First-principles data

## PdBaGe3 (I4mm, #107), -1% axial strain in the [110] direction
DFT (PBEsol) results
remark: without LO-TO splitting
top optical phonon: 207 cm-1

## KSmP2S6 (P21)
r2SCAN meta-GGA results
remark: without LO-TO splitting
top optical phonon: 662 cm-1

## CaRb6I8 (R-3, #148)
r²SCAN+rVV10 results
remark: without LO-TO splitting
top optical phonon: 172 cm-1

## CaCs2H4 (I4/mmm, #139)
r2SCAN meta-GGA results
remark: without LO-TO splitting
top optical phonon: 1038 cm-1

## ordered SnSe0.5S1.5 (Cm, #8)
r²SCAN+rVV10 results
remark: without LO-TO splitting
top optical phonon: 331 cm-1

## ordered Hf0.5Zr0.5IrAs (P-4m2, #115)
BEEF-vdW results
remark: without LO-TO splitting
top optical phonon: 229 cm-1

## Mo2VHf2 (R-3m, #166), under uniaxial strain of +3.6% in the [11-20] direction, other dimensions fixed
HSE06 hybrid DFT results
remark: without LO-TO splitting
top optical phonon: 233 cm-1

## Zn4Pt3Rh (P4/mmm, #123)
DFT (PBEsol) results
remark: without LO-TO splitting
top optical phonon: 236 cm-1

## Li10B14O25Cl2 (F23)
r2SCAN meta-GGA results
remark: without LO-TO splitting
top optical phonon: 1392 cm-1

## NbCrBa2SO5 (I4mm, #107)
SevenNet-0 (machine-learned potential) results
remark: not the ground state; without LO-TO splitting
top optical phonon: 624 cm-1

## YNiAuZn (R3m)
HSE06 hybrid DFT results
remark: without LO-TO splitting
top optical phonon: 201 cm-1

## CaSnN2 (I-42d)
HSE06 hybrid DFT results
remark: without LO-TO splitting
top optical phonon: 687 cm-1

## RuNbZrC (P6_3mc, #186)
HSE06 hybrid DFT results
remark: without LO-TO splitting
top optical phonon: 600 cm-1

## TiPt2Se6 (P-3m1)
rVV10 results
remark: without LO-TO splitting
top optical phonon: 264 cm-1

## β-tin monosulfide (Cmcm, #63)
r²SCAN+rVV10 results
remark: has imaginary modes; without LO-TO splitting
top optical phonon: 252 cm-1

## Zn2C3 (C2/m, #12)
HSE06 hybrid DFT results
remark: without LO-TO splitting
top optical phonon: 1773 cm-1